r²SCAN predicts that Cd2O5Sc2 [Cm] has a cell volume of 1869 Å³ and a number of atoms in the cell of 144.

r²SCAN predicts that Nb2ReRuAu2 [P4mm] has a cell volume V (6 atoms) of 99.90 Å³.